Calculated properties

LiH (space group Fm-3m) / PBEsol / bulk modulus: 38 GPa [experiment: bulk modulus = 31.3 GPa (single crystal, 298 K, natural Li isotopes, adiabatic)]
cubic Ru2CrSb (space group Fm-3m, cubic) / r2SCAN / bulk modulus: 216 GPa